Simulation summary

formula & space group & case & theory & remark & result \\
\hline
Sc$_3$Te$_2$Se$_2$ & C2/m & - & Meep, on r2SCAN+rVV10 & - & wire-grid polarizer extinction ratio at 193 nm 25.6 dB; WGP transmittance at 193 nm 28 % \\
NaTl$_2$ScF$_6$ & Fm$\bar{3}$m & - & r2SCAN & - & volume 15.8 Å3/atom \\
CaOsF6 & R-3m & - & LDA & doubtful: the average over energy may be far from the value at the Fermi level itself, and can even change the other way & average DOS within approximately ±0.2 eV of the Fermi level 0.933 states/eV per atom \\
CoRh$_2$Te$_2$ & Ibam & - & r2SCAN & - & absolute value of the spin moment μ$_S$ at the Co site (SOC included) 1.10 μB \\
RbClO$_2$ & Cmcm & - & r2SCAN & - & average Bader volume of Rb 26.3 Å³; average Bader volume of Cl 20.8 Å³; average Bader volume of O 16.5 Å³ \\
RuAl(110) on Al-ended V2AlC(0001) (211 MAX structure) & - & - & r2SCAN+rVV10 & - & equilibrium interface separation d$_{eq}$ 2.18 Å \\
TaMoSSe$_3$ & P3m1 & - & rVV10 & - & bulk modulus B$_0$ 50 GPa \\
c-Na$_3$SbS$_4$ & - & - & r2SCAN & elastically unstable & volumetric mass density 2.87 g/cm^3 \\
InAl$_5$AsSb$_5$ & P3m1 & at 3 GPa & HSE06 & - & volume 27.8 Å3/atom \\
ordered Mg$_{0.5}$Cd$_{0.5}$Te & I$\bar{4}$2d & (0 0 1) slab, top layer Mg (out of MgCd), then 2 Te, from the bulk band edges & HSE06 & - & surface ionization potential (IP) 7.02 eV \\
ordered GeSe$_{0.5}$S$_{0.5}$ & R3m & - & r2SCAN+rVV10 & - & electron effective mass m* 0.35 m0 \\
Co$_4$Ni$_3$ & R$\bar{3}$m & (10$\bar{1}$4) slab & r2SCAN+rVV10 & - & E$_{vac}$ − E$_F$ 4.91 eV \\